Q: What does DFT (r2SCAN) give for Ba6Tc2ON6 [R-3]?
A: The main component V_zz of the EFG tensor at N is 5.72 ×10²¹ V/m², the asymmetry parameter of the electric field gradient at N is 0.20, the N quadrupolar coupling constant C_Q (absolute value) is 2.83 MHz and the highest-frequency N NQR line is 2.26 MHz.

Task: estimate the DFT (r2SCAN) result for TiNbPdAl [P4mm].
Answer: main component V_zz of the EFG tensor at Al -0.79 ×10²¹ V/m², asymmetry parameter of the electric field gradient at Al 0.19, Al quadrupolar coupling constant C_Q (absolute value) 2.82 MHz and highest-frequency Al NQR line 0.839 MHz

Q: What does r2SCAN+rVV10 give for CrTeSe [P3m1, trigonal]?
A: The main component V_zz of the EFG tensor at Se is -1.73 ×10²¹ V/m² and the asymmetry parameter of the electric field gradient at Se is 0.00.

Task: estimate the r2SCAN+rVV10 result for Mn₂GeTe₄ [Pnma, orthorhombic].
Answer: main component V_zz of the EFG tensor at Ge -0.59 ×10²¹ V/m², asymmetry parameter of the electric field gradient at Ge 0.02, Ge quadrupolar coupling constant C_Q (absolute value) 2.82 MHz and highest-frequency Ge NQR line 0.469 MHz

Q: What does r2SCAN+rVV10 give for Sb(SeO3)F [P21/m]?
A: The main component V_zz of the EFG tensor at F is 13.2 ×10²¹ V/m² and the asymmetry parameter of the electric field gradient at F is 0.00.

Q: What does r2SCAN+rVV10 give for Cs2KTaTe4 [I-42m]?
A: The main component V_zz of the EFG tensor at Te is 3.16 ×10²¹ V/m² and the asymmetry parameter of the electric field gradient at Te is 0.32.

Task: estimate the DFT (r2SCAN) result for GaRh₂CaGe [P4/nmm, tetragonal].
Answer: main component V_zz of the EFG tensor at Ca 0.73 ×10²¹ V/m², asymmetry parameter of the electric field gradient at Ca 0.00, Ca quadrupolar coupling constant C_Q (absolute value) 0.722 MHz, highest-frequency Ca NQR line 0.155 MHz, main component V_zz of the EFG tensor at Ga -1.27 ×10²¹ V/m² and asymmetry parameter of the electric field gradient at Ga 0.00

Task: estimate the DFT (r2SCAN) result for Na5InS4 [P21/m].
Answer: main component V_zz of the EFG tensor at In -1.62 ×10²¹ V/m², asymmetry parameter of the electric field gradient at In 0.67, In quadrupolar coupling constant C_Q (absolute value) 30.2 MHz and highest-frequency In NQR line 4.84 MHz

Task: estimate the r2SCAN+rVV10 result for Ag₂Te₂Se₃ [P-1, triclinic].
Answer: main component V_zz of the EFG tensor at Ag -9.04 ×10²¹ V/m², asymmetry parameter of the electric field gradient at Ag 0.12, main component V_zz of the EFG tensor at Te -88.3 ×10²¹ V/m² and asymmetry parameter of the electric field gradient at Te 0.11

Q: What does DFT (r2SCAN) give for tetragonal WO3 [P4/ncc]?
A: The main component V_zz of the EFG tensor at W is 23.4 ×10²¹ V/m² and the asymmetry parameter of the electric field gradient at W is 0.00.

Task: estimate the r2SCAN+U result for Li₂CrVP₄O₁₄ [P1, triclinic].
Answer: main component V_zz of the EFG tensor at Cr 1.39 ×10²¹ V/m², asymmetry parameter of the electric field gradient at Cr 0.49, Cr quadrupolar coupling constant C_Q (absolute value) 5.03 MHz, highest-frequency Cr NQR line 2.61 MHz, main component V_zz of the EFG tensor at V -8.00 ×10²¹ V/m² and asymmetry parameter of the electric field gradient at V 0.21

Q: What does r2SCAN+rVV10 give for Ce₂LaRb₃Te₆ [C2/m, monoclinic]?
A: The main component V_zz of the EFG tensor at La is 2.20 ×10²¹ V/m², the asymmetry parameter of the electric field gradient at La is 0.01, the La quadrupolar coupling constant C_Q (absolute value) is 10.9 MHz and the highest-frequency La NQR line is 2.35 MHz.